Simulation summary

Task: estimate the r2SCAN+rVV10 result for CuHgIS (Pna2_1).
Answer: magnetic moment per formula unit 0.00 μB

Q: What does WC give for CrIr3 (Pm-3m)?
A: The magnetic moment per formula unit is 1.10 μB.

Task: estimate the RPBE result for Y2Mn2AlSb (Amm2) (remark: another spin order may be lower).
Answer: magnetic moment per formula unit 5.98 μB

Task: estimate the hybrid DFT (HSE06) result for Cu2HgIn2S5 (Cm).
Answer: magnetic moment per formula unit 0.00 μB

Task: estimate the DFT (r2SCAN) result for C7Cr2Ti5 (P-1).
Answer: magnetic moment per formula unit 0.00 μB

Q: What does DFT (r2SCAN) give for InNb2S4 (Imm2)?
A: The magnetic moment per formula unit is 0.00 μB.

Q: What does SCAN give for Al3Mn4Ti2 (P-3m1) (remark: other calculations of this phase find no net moment)?
A: The magnetic moment per formula unit is 3.00 μB.

Task: estimate the r2SCAN+U result for Nb2O5V (P-1).
Answer: magnetic moment per formula unit 0.00 μB

Task: estimate the DFT (r2SCAN) result for Ni10P6Sr (Pnma).
Answer: magnetic moment per formula unit 0.00 μB

Q: What does DFT (r2SCAN) give for ZrInSn (Cmcm)?
A: The magnetic moment per formula unit is 0.00 μB.

Task: estimate the r2SCAN+U+rVV10 result for Cl6K2V (I4/mmm) (remark: the magnetic order is undecided).
Answer: magnetic moment per formula unit 1.00 μB

Task: estimate the HISS result for MnAl3 (Fmmm) (remark: another spin order may be lower).
Answer: magnetic moment per formula unit 3.71 μB

Q: What does DFT (r2SCAN) give for CdLi (P-6m2)?
A: The magnetic moment per formula unit is 0.00 μB.

Q: What does DFT (r2SCAN) give for TlLaTe2 (R-3m)?
A: The magnetic moment per formula unit is 0.00 μB.

Task: estimate the DFT (r2SCAN) result for Al2Fe3Th (P6/mmm).
Answer: magnetic moment per formula unit 0.00 μB

Task: estimate the DFT (r2SCAN) result for GeOsW (F-43m).
Answer: magnetic moment per formula unit 0.00 μB